DFT results

Sr2CaO3 (P-3m1); rigid-ion Morse (force field); unit cell volume 94.70 Å³; number of atoms in the cell 6
Li2Mn13Ge5 (R3m); GGA-PBE; unit cell volume (hexagonal axes) 725.4 Å³; number of atoms in the cell 60